Calculated properties

r²SCAN+U predicts that tetragonal O2RbV (space group I-42d, no. 122) has a ρ of 4.11 g cm⁻³.
DFT-r2SCAN predicts that AgCu2PS4 (space group Pmn21) has a ρ of 4.43 g cm⁻³, an E_compound − E_competing phases of -2 meV per atom and a cohesive energy Ec of 3.57 eV per atom.
r²SCAN+D3 predicts that orthorhombic NNbO (space group Pmmn, no. 59) has a ρ of 5.73 g cm⁻³ and an E_compound − E_competing phases of 159 meV per atom.
DFT-r2SCAN predicts that monoclinic Ho5Tl3 (space group C2/m, no. 12) (spin-restricted) has a ρ of 10.51 g cm⁻³ and a density of states at the Fermi level of 0.81 per eV per atom.
r²SCAN+rVV10 gives trigonal Bi2CaCl2 (space group P-3m1, no. 164) a ρ of 5.64 g cm⁻³, an E_compound − E_competing phases of 55 meV per atom, a cohesive energy Ec of 3.62 eV per atom and a density of states at the Fermi level of 0.03 per eV per atom.
DFT-r2SCAN gives orthorhombic CuGeLi (space group Cmcm, no. 63) a ρ of 5.60 g cm⁻³ and a density of states at the Fermi level of 0.241 per eV per atom.
DFT-r2SCAN gives orthorhombic B4BeZr (space group Cmmm, no. 65) a ρ of 4.59 g cm⁻³, an E_compound − E_competing phases of 68 meV per atom, a cohesive energy Ec of 6.23 eV per atom and a density of states at the Fermi level of 0.15 per eV per atom.
DFT-PBE predicts that triclinic Fe2Hf5O12 (space group P-1, no. 2) has a ρ of 8.76 g cm⁻³, an E_compound − E_competing phases of 128 meV per atom, a cohesive energy Ec of 7.02 eV per atom and a density of states at the Fermi level of 0.54 per eV per atom.